Computed values

Crystal, Symmetry, Functional, Remark, Result
MoSe2, "P-6m2, #187", r²SCAN and r²SCAN+rVV10, signs depend on the cell's orientation, electro-optic tensor element r22 0.03 pm/V
TaCo5Ga4, "P4/mmm, #123", r2SCAN meta-GGA, -, density of states at the Fermi level 0.33 per eV per atom
Hf3PtC, "Cmcm, #63", r2SCAN meta-GGA, -, width of the hyperbolic frequency range 0.00 eV; interband ε_2 averaged over 800–2500 nm 37
P-3m1 MgBr2(0001) on P-6c2 BaTiSi3O9(0001), -, r²SCAN+rVV10, -, work of separation 0.21 J m⁻²; shortest interatomic distance across the interface 3.20 Å; interfacial dipole -0.15 eV